Simulation summary

According to DFT-HSE06, TiMoZrHfO8 [P222] (+1.6% uniaxial strain along [010], other dimensions held) has a nearest-neighbor distance averaged over all atoms of 1.956 Å, a smallest first-neighbour distance of oxygen of 1.867 Å and a d_max from O to its first coordination shell of 2.181 Å.

At the DFT-r2SCAN level, Ca5CuIn4 [P4/mmm] shows a plasma frequency of 5.69 eV, a root-mean-square Fermi velocity of 8.19 ×10⁵ m/s, an electrical resistivity times electron MFP of 13.4 ×10⁻¹⁶ Ω m², a ħω_p,min of 5.23 eV, a largest principal plasma frequency of 5.91 eV and a resistivity–mean free path product along the best axis of 12.3 ×10⁻¹⁶ Ω m².

According to r²SCAN+rVV10 with HSE06 band edges, silver bromide (100)/barium zirconate (100), fit 3 has a valence band offset Ev(AgBr) − Ev(BaZrO3) of 0.880 eV and a conduction band offset Ec(AgBr) − Ec(BaZrO3) of -1.86 eV.

At the DFT-r2SCAN level, Ta4CaO11 [P6322] (remark: signs depend on the cell's orientation) shows a Pockels coefficient r41 of -0.66 pm/V.